perovskite GdGaO3(001) with an orthorhombic Sr2Ta2O7(010) overlayer / r²SCAN+rVV10 / ideal work of separation (W_sep): 1.24 J m-2 / minimum interfacial distance: 2.36 angstrom / interface dipole (ID): -2.24 eV
orthorhombic Sr2PdO3(001) with a tetragonal AgLaOS(001) overlayer / r²SCAN+rVV10 / ideal work of separation (W_sep): 0.93 J m-2 / minimum interfacial distance: 2.22 angstrom / interface dipole (ID): 1.49 eV
I41/amd NbBO4(100) on C2/m AlNbO4(001) / r²SCAN+rVV10 / ideal work of separation (W_sep): 1.14 J m-2 / minimum interfacial distance: 1.85 angstrom / interface dipole (ID): 0.867 eV
Pa-3 MgTe2(110) on Pbcn Rh2O3(001) / r²SCAN+rVV10 / ideal work of separation (W_sep): 2.17 J m-2 / minimum interfacial distance: 1.96 angstrom / interface dipole (ID): -1.42 eV
Fm-3m PbF2(110) on Fddd Sc2S3(001) / r²SCAN+rVV10 / ideal work of separation (W_sep): 1.26 J m-2 / minimum interfacial distance: 2.00 angstrom / interface dipole (ID): -0.832 eV
perovskite YScO3(001) with a rutile CoF2(100) overlayer / r²SCAN+rVV10 / ideal work of separation (W_sep): 2.46 J m-2 / minimum interfacial distance: 1.91 angstrom / interface dipole (ID): 1.69 eV
Pca21 CoAsS(010) on P21/c ZnAs2(100) / r²SCAN+rVV10 / ideal work of separation (W_sep): 0.95 J m-2 / minimum interfacial distance: 2.40 angstrom / interface dipole (ID): 0.74 eV
Fd-3m LaRh2(111) on P-31m Ta2N(0001) / r²SCAN+rVV10 / ideal work of separation (W_sep): 3.67 J m-2 / minimum interfacial distance: 2.61 angstrom / work function difference (LaRh2 minus Ta2N): -1.86 eV
monoclinic Li3TaO4(001) with a tetragonal AlInP2(100) [zincblende (110)] overlayer / r²SCAN+rVV10 / ideal work of separation (W_sep): 0.98 J m-2 / minimum interfacial distance: 1.82 angstrom / interface dipole (ID): 1.69 eV
rhombohedral Bi4Se3(0001) with a hexagonal NiSb(10-11) overlayer / r²SCAN+rVV10 / ideal work of separation (W_sep): 1.19 J m-2 / minimum interfacial distance: 2.31 angstrom / work function difference (NiSb minus Bi4Se3): -0.55 eV
hexagonal MoSe2(0001) with an orthorhombic Co2Si(001) overlayer / r²SCAN+rVV10 (remark: this method failed a lab check: work of separation) / ideal work of separation (W_sep): 0.81 J m-2
hexagonal BaNiO3(11-20) with a cubic Ca3BiN(100) overlayer / r²SCAN+rVV10 / ideal work of separation (W_sep): 1.71 J m-2 / minimum interfacial distance: 1.38 angstrom / interface dipole (ID): -2.02 eV
cubic InP(111)A with an InSe(0001) [P-6m2] overlayer, coincidence cell 2 / r²SCAN+rVV10 / ideal work of separation (W_sep): 0.401 J m-2 / minimum interfacial distance: 3.05 angstrom / interface dipole (ID): 0.163 eV
fcc Th(110) with an orthorhombic Fe3Al2Si4(010) overlayer / r²SCAN+rVV10 / ideal work of separation (W_sep): 3.37 J m-2 / minimum interfacial distance: 2.81 angstrom / work function difference (Fe3Al2Si4 minus Th): 0.685 eV
cubic YPt3(100) with a L10 MnPt(001) overlayer / r²SCAN+rVV10 / ideal work of separation (W_sep): 5.38 J m-2 / minimum interfacial distance: 2.67 angstrom / work function difference (MnPt minus YPt3): -1.03 eV
trigonal Si3N4(10-10) with a cubic FeCo(110) overlayer / r²SCAN+rVV10 (remark: this method failed a lab check: work of separation) / ideal work of separation (W_sep): 2.37 J m-2